Computed values

ordered AuGaTe1.5Se0.5 (C2), biaxially strained by -3.6% in the (001) plane by r2SCAN meta-GGA -> longest distance from Te to its first shell of neighbours 2.730 Å, strain normal to the (001) plane 3.911 %
MoReS2Te2 (Imm2) by r2SCAN meta-GGA -> longest distance from Te to its first shell of neighbours 2.901 Å
α-As2Te3, -4.5% [001] uniaxial strain by r²SCAN+D3(BJ) -> longest distance from Te to its first shell of neighbours 3.201 Å, mean transverse strain 1.158 %
Cu2TiSeTe2 (Cmc21), -1.5% uniaxial strain along [010] by r2SCAN meta-GGA -> longest distance from Te to its first shell of neighbours 2.896 Å